Simulation summary

Within r²SCAN, Ca2HfSnN4 [P2/m, no. 10] (temperature: 600 K) is found to have a frequency below which heat is carried in 100 nm grains (50%) of 130 cm-1 and a frequency below which heat is carried in 100 nm grains (90%) of 306 cm-1.

Within PBEsol, ordered LuTa0.5Nb0.5O4 [P-1, no. 2] (superlattice, 2/2 stacking) is found to have a hole mass (harmonic mean over directions) of 1.757 m_e, a shear modulus (Hill average) of 73.98 GPa, a Young's modulus (Hill average) of 193.6 GPa, a Poisson's ratio (Hill average) of 0.308, a longitudinal speed of sound in a polycrystal of 5.478 km/s and a transverse speed of sound in a polycrystal of 2.884 km/s.

Within r²SCAN+rVV10, a (100)-oriented Ba3GeO surface [I4/mcm, no. 140] (top layer Ba, then BaGeO, from the bulk band edges) (remark: The ionisation energy lies outside the usual range, so it may be wrong) is found to have a surface ionization energy of 1.63 eV.

Within r²SCAN, YLu2As3 [I4/mmm, no. 139] is found to have a formation energy of -1.75 eV/atom.

MnFeNiGa [F-43m, no. 216] (external pressure of 2.5 GPa) was studied in r²SCAN, where its lowest optical phonon at the zone centre (negative if imaginary) equals 223.5 cm⁻¹.

Within r²SCAN, Ba6Rh2PtAg [R3, no. 146] is found to have a states at the Fermi level per eV per atom of its element (Ba 5d) of 0.70, a states at the Fermi level per eV per atom of its element (Rh 4d) of 0.23, a states at the Fermi level per eV per atom of its element (Pt 5d) of 0.074 and a states at the Fermi level per eV per atom of its element (Ag 4d) of 0.017.

Within r²SCAN+rVV10, Gd2ZnSb4 [P-4m2, no. 115] is found to have a mean Bader charge (Gd) of 1.55 e, a mean Bader charge (Zn) of 0.05 e and a mean Bader charge (Sb) of -0.79 e.

Within PBEsol, at 300 K with vibrations, CaGeSe2 [Pm, no. 6] is found to have a volume at 300 K with vibrations by PBEsol of 24.50 Å³ per atom.

Within HSE06, ZrSe [Cmcm] (remark: doubtful: it includes the strain energy of another functional's geometry) is found to have a formation energy of -1.47 eV/atom.

Within r²SCAN, the 99Ru Mössbauer spectrum of LaRuIrB2 [I-4m2, no. 119] is found to have an isomer shift against Ru metal (Ru) of -0.17 mm/s, a quadrupole coupling (Ru) of 1.02 mm/s, a field gradient Vzz (Ru) of 13.2 ×10²¹ V/m² and a field gradient's asymmetry (Ru) of 0.00.

Within PBEsol, Co2Si2Ge [P-3m1, no. 164] (with the lattice vectors of Co2Ga2Ge) is found to have a phonon-limited resistivity at 300 K of 42.4 μΩ cm.

Within r²SCAN+rVV10, BaCeCl6 [C2/m, no. 12] is found to have a distance to the next valence band of 0.06 eV.

Within PBEsol+DMFT, SrLaNiO4 [Cmcm, no. 63] is found to have a largest lasting moment of a d shell in the paramagnet of 0.544 μB, a largest instantaneous moment of a d shell of 1.348 μB and a mass enhancement of the quasiparticles of 2.434.

Li4PdSnO6 [C2] was studied in r²SCAN shifted to the HSE06 gap, where its refractive index at long wavelengths equals 2.13, its electronic permittivity equals 4.53, its refractive index at 589 nm equals 2.21, its birefringence at long wavelengths equals 0.100, its birefringence at 589 nm equals 0.118 and its Abbe number equals 17.

La5NiTe2 [Pbam] was studied in r²SCAN+rVV10, where its field gradient Vzz (Ni) equals 11.6 ×10²¹ V/m², its field gradient's asymmetry (Ni) equals 0.16, its quadrupole coupling size (Ni) equals 45.4 MHz, its highest NQR line (Ni) equals 22.8 MHz, its field gradient Vzz (Te) equals 2.03 ×10²¹ V/m² and its field gradient's asymmetry (Te) equals 0.32.

ordered Sr0.5Ca0.5O [P4/mmm, no. 123] (superlattice, 1/1 stacking) was studied in r²SCAN, where its mean lattice thermal conductivity at 300 K equals 8.175 W/(m K), its lattice thermal conductivity across the c axis at 300 K equals 8.633 W/(m K), its lattice thermal conductivity along the c axis at 300 K equals 7.258 W/(m K) and its mean lattice thermal conductivity at 300 K with a single isotope of each element equals 8.225 W/(m K).

Within SevenNet-l3i5 (machine-learned potential), ZrIrAl2 [Cmcm] is found to have a bulk modulus of 140 GPa.

Within r²SCAN+D3(BJ), gallium monosulfide (GaS) [R-3m, no. 166] (under uniaxial strain of -1.5% in the [0001] direction) is found to have a mean transverse strain of 0.122 %.

Within r²SCAN+rVV10 with HSE06 band edges, the TaN(10-10) [P-62m]/hexagonal Si3N4(10-10) interface (remark: this method failed a lab check: a barrier's change between two metals on one substrate) is found to have an electron barrier of 2.77 eV and a hole barrier of 3.02 eV.

C4H6N6S3 [C2/c] was studied in PBEsol+D3(BJ), where its hole mass (harmonic mean over directions) equals 1.995 m_e.

hafnium metal (Hf) [P6_3/mmc, no. 194] was studied in r²SCAN, where its highest phonon frequency equals 136 cm-1, its mean phonon frequency equals 96 cm-1, its Debye temperature of the mean phonon frequency equals 185 K, its widest phonon gap equals 0 cm-1, its zero point energy equals 17.9 meV/atom and its isochoric specific heat at 298 K equals 0.137 J/(g K). Measurements on Hf (phase not stated) find a Debye temperature of 252 K (low-temperature limit, approximate).

Within SevenNet-l3i5 (machine-learned potential), V2MnPd6 [C2/m] (remark: without LO-TO splitting) is found to have a highest zone-center phonon frequency of 223 cm-1.

Within r²SCAN+U, gallium orthovanadate (GaVO4) [Pmn2_1, no. 31] is found to have a formation energy of -2.18 eV/atom.

Within r²SCAN, La2Ag3AuSn4 [P-4m2, no. 115] is found to have an electrons per atom (filled shells, Au 5d) of 9.6, a band centre from the Fermi level (filled shells, Au 5d) of -4.88 eV, an electrons per atom (filled shells, Sn 5s) of 1.5, a band centre from the Fermi level (filled shells, Sn 5s) of -7.56 eV, an electrons per atom (filled shells, Sn 5p) of 3.0 and a band centre from the Fermi level (filled shells, Sn 5p) of -2.87 eV.

a (111)-oriented YCu4Au surface [F-43m, no. 216] (alternative termination) was studied in r²SCAN, where its surface energy equals 1.51 J/m2.

La2PtCu4Ge3 [P-4m2, no. 115] was studied in r²SCAN, where its field gradient Vzz (La) equals -1.81 ×10²¹ V/m², its field gradient's asymmetry (La) equals 0.95, its quadrupole coupling size (La) equals 9.01 MHz and its highest NQR line (La) equals 1.74 MHz.

half-Heusler TiNiGe was studied in r²SCAN, where its vibrational free energy (50 K) equals 42 meV/atom, its vibrational free energy (100 K) equals 40 meV/atom, its vibrational free energy (200 K) equals 28 meV/atom, its vibrational free energy (298 K) equals 6 meV/atom, its vibrational free energy (600 K) equals -102 meV/atom and its vibrational free energy (1000 K) equals -304 meV/atom.

Within HSE06 with spin–orbit coupling, holes in Sr2ZrGeO6 [Fm-3m] is found to have a highest power factor over relaxation time (300 K) of 33 ×10¹⁰ W/(m K² s), a highest power factor over relaxation time (600 K) of 67 ×10¹⁰ W/(m K² s) and a highest power factor over relaxation time (900 K) of 88 ×10¹⁰ W/(m K² s).

Within HSE06 with spin–orbit coupling, holes in Cu9SbAs2S12 [I-42m, no. 121] is found to have a Seebeck coefficient at 600 K (doping 1e+18 per cm³) of 577 μV/K, a Seebeck coefficient at 600 K (doping 1e+19 per cm³) of 458 μV/K, a Seebeck coefficient at 600 K (doping 1e+20 per cm³) of 263 μV/K and a Seebeck coefficient at 600 K (doping 1e+21 per cm³) of 94 μV/K.

Sr2Ir3PdAs4 [P-4m2, no. 115] was studied in r²SCAN, where its states at Fermi level with spin-orbit coupling equals 0.41 per eV per atom.

Within DD-r²SCANH, orthorhombic perovskite calcium zirconium trioxide (under biaxial strain of +2.4% in the (010) plane) is found to have a calculated smallest direct gap of 6.295 eV.

Within LDA, MgSc2SiO6 [R-3, no. 148] is found to have a mean electron effective mass of 1.66 m_e.